DFT results

1. MgAu2ZnAl (P3m1): hybrid DFT (HSE06) DOS within ~0.2 eV of EF 0.207 states/eV per atom
2. VCuAl, (001)-cut slab, ca. 8 Å thick: WC DOS within ~0.2 eV of EF 0.591 states/eV per atom
3. ZrNi6Zn (P-6m2), on the lattice of TiNi6Zn: rev-vdW-DF2 DOS within ~0.2 eV of EF 1.057 states/eV per atom
4. CaCuGa2Si (Imm2): DFT (r2SCAN) DOS within ~0.2 eV of EF 0.194 states/eV per atom, direction-averaged ωp 4.816 eV, product of resistivity and electron mean free path, averaged over directions 19.74 10⁻¹⁶ Ω m²